Computed values

Calculations on calcium hafnium oxide (CaHf4O8) [R-3m, #166] with DFT (PBEsol) yield a volume of the unit cell (hexagonal axes, 39 atoms) of 573.8 Å³. With GFN1-xTB (tight binding), we obtain for ordered GaP0.875Sb0.125 [I-42m, #121] a volume of the unit cell of 742.0 Å³, a number of atoms in the cell of 32 and a volume per atom of 23.19 Å³. With r2SCAN+D3(BJ), we obtain for ordered CdBr1.25Cl0.75 [Pm, #6] a volume of the unit cell of 330.4 Å³, a number of atoms in the cell of 12 and a volume per atom of 27.53 Å³. With r2SCAN+rVV10, we obtain for calcium magnesium selenide (CaMg5Se6) [C2/m, #12] a volume of the unit cell (Z = 2) of 509.0 Å³. Calculations on Li5NbO5 [C2/m] with PET-OMAD-S+D3(BJ) (machine-learned potential) yield a volume of the unit cell of 204.6 Å³ and a number of atoms in the cell of 22. With MACE-MPA-0 (machine-learned potential), we obtain for intermetallic VRh [Cmcm, #63] a volume of the unit cell of 219.8 Å³, a number of formula units Z of 8 and a volume per atom of 13.74 Å³. Calculations on intermetallic Mg3ZrPd4 [P4/mmm, #123] with hybrid DFT (HSE06) yield a volume of the unit cell of 132.0 Å³ and a number of formula units Z of 1. With hybrid DFT (HSE06), we obtain for intermetallic MgPdZn2 [P4/mmm, #123] a volume of the unit cell (4 atoms) of 61.39 Å³. Calculations on cesium strontium manganese bromide (Cs2SrMnBr6) [Fm-3m, #225] with r2SCAN+rVV10 yield a volume of the unit cell of 1416 Å³ and a number of atoms in the cell of 40. Calculations on Ca3V2O7 [I4/mmm] with DFT (PBEsol) yield a volume of the unit cell of 268.5 Å³ and a number of formula units Z of 2. Calculations on Pd3RuSi8 [Pm-3m] with MS-B86bl yield a volume of the unit cell (12 atoms) of 186.6 Å³. Calculations on SnGe3O8 [C2/m, #12] with DFT (PBE) yield a volume of the unit cell of 249.9 Å³, a number of formula units Z of 2 and a volume per atom of 10.41 Å³. Calculations on Re2S3Se [P3m1] with PBE+D3(BJ) yield a volume of the unit cell of 104.4 Å³, a number of atoms in the cell of 6 and a volume per atom of 17.41 Å³. Calculations on TaW2Nb [Immm] with DFT (PBEsol) yield a volume of the unit cell of 131.6 Å³ and a number of atoms in the cell of 8. Calculations on Ta3MoN2 [P3m1] with PET-OMat-S (machine-learned potential) yield a volume of the unit cell of 79.58 Å³, a number of atoms in the cell of 6 and a volume per atom of 13.26 Å³. With PET-OMat-S (machine-learned potential), we obtain for intermetallic HfPd2Ag [P4/mmm, #123] a volume of the unit cell of 68.83 Å³ and a number of atoms in the cell of 4. With PET-OMat-S (machine-learned potential), we obtain for PbMgSe2 [P4/mmm] a volume of the unit cell (4 atoms) of 104.6 Å³ and a volume per atom of 26.16 Å³. With DFT (r2SCAN), we obtain for Ga3As2N [Cmc21, #36] a volume of the unit cell (Z = 4) of 436.1 Å³. With PET-MAD-S 1.6+D3(BJ) (machine-learned potential), we obtain for lithium scandium bismuth sulfide (Li2ScBiS4) [C2/m, #12] a volume of the unit cell (16 atoms) of 307.6 Å³. With DFT (r2SCAN), we obtain for magnesium tantalum niobium nitride (Mg4TaNbN6) [Cm, #8] a volume of the unit cell of 315.9 Å³ and a number of formula units Z of 2. With hybrid DFT (HSE06), we obtain for hafnium vanadium oxide (HfV2O6) [C2/m, #12] a volume of the unit cell (Z = 2) of 245.5 Å³. With r2SCAN+U, we obtain for SrCrTeO6 [C2] a volume of the unit cell (Z = 2) of 244.8 Å³. With r2SCAN+rVV10, we obtain for CsRb2Te2 [Cmcm] a volume of the unit cell (Z = 4) of 964.8 Å³. Calculations on potassium samarium molybdenum oxide (KSmMo2O8) [I-4, #82] with DFT (r2SCAN) yield a volume of the unit cell (24 atoms) of 337.7 Å³. Calculations on barium cobalt nitride (BaCo2N2) [P-3m1, #164] with DFT (r2SCAN) yield a volume of the unit cell (Z = 1) of 67.40 Å³. Calculations on TaTiW6 [P4/mmm] with DFT (PBEsol) yield a volume of the unit cell of 126.3 Å³, a number of formula units Z of 1 and a volume per atom of 15.78 Å³. Calculations on MgV2O6 [Amm2] with DFT (r2SCAN) yield a volume of the unit cell of 266.8 Å³ and a number of formula units Z of 2. Calculations on intermetallic Hf3Nb5Ru4 [I4/mmm, #139] with HISS yield a volume of the unit cell (Z = 2) of 411.9 Å³ and a volume per atom of 17.16 Å³. With DFT (r2SCAN), we obtain for InTa2S4 [Imm2] a volume of the unit cell of 310.2 Å³ and a number of formula units Z of 2. Calculations on Nb4C3N [R-3m, #166] with DFT (r2SCAN) yield a volume of the unit cell (hexagonal axes) of 267.8 Å³, a number of formula units Z of 3 and a volume per atom of 11.16 Å³. Calculations on Ti3Pt3GeSi2 [P-62m, #189] with MACE-MPA-0 (machine-learned potential) yield a volume of the unit cell (9 atoms) of 138.4 Å³. Calculations on Y3NiAl5 [P-62m] with DFT (r2SCAN) yield a volume of the unit cell (9 atoms) of 180.3 Å³ and a volume per atom of 20.03 Å³.